Sn6Pd6Ca (No. 71); r²SCAN; resistivity × MFP, worst axis: 35.3 ×10⁻¹⁶ Ω m²
H2HgF4 (No. 12); r2SCAN+D3(BJ) (remark: doubtful); hole eff. mass (directional harmonic avg.): 3.859 m_0
CoAlB (No. 129); HSE; calculated band gap: 0.0 eV
Fe4Tm3Ge4 (No. 71); r²SCAN; density of states at the Fermi level: 0.55 per eV per atom